Calculations on Au(100) deposited on RbCl(100) with r2SCAN+rVV10 yield a shortest distance across of 2.85 Å and an interface dipole of 1.40 eV.